Computed values

* CsKAgF5 [Pmmm]: PET-MAD-S 1.6 (machine-learned potential) conventional cell volume (Z = 1) 159.4 Å³